Calculated properties

crystal	space group	functional	remark	result
Ba6SbP2Cl3	C2/m	r2SCAN+rVV10	-	unit cell volume (Z = 2) 872.2 Å³
HgCd2MgTe4	No. 156	DFT (PBEsol)	-	unit cell volume 273.1 Å³; number of formula units Z 1
BiAlMg6	No. 38	DFT (r2SCAN)	-	unit cell volume 362.4 Å³; number of formula units Z 2
ZnAg3	No. 221	DFT (LDA)	-	unit cell volume (4 atoms) 61.47 Å³
Sn2Ta	No. 180	SevenNet-0 (machine-learned potential)	doubtful: it relaxed to a cell whose proportions differ from the given one's by over 8%	unit-cell volume 197.1 Å³; number of atoms in the cell 9; volume per atom 21.90 Å³
GePN3	P21	DFT (r2SCAN)	-	conventional cell volume (10 atoms) 119.5 Å³
H2SeO3	No. 1	rev-vdW-DF2	-	volume of the conventional unit cell 131.3 Å³; number of atoms in the cell 12
Zn2STe	No. 156	DFT (PBEsol)	-	conventional cell volume (4 atoms) 93.72 Å³; volume per atom 23.43 Å³
RhNaK2F6	No. 225	DFT (PBEsol)	-	unit-cell volume (Z = 4) 582.2 Å³; volume per atom 14.55 Å³
ScNpMoO6	P42nm	DFT (r2SCAN)	-	cell volume (18 atoms) 230.9 Å³
InNi2Ge	No. 225	RPBE	-	volume of the unit cell 238.1 Å³; number of atoms in the cell 16
Mo3TiN4	No. 164	DFT (r2SCAN)	-	cell volume V 79.11 Å³; number of formula units Z 1; volume per atom 9.888 Å³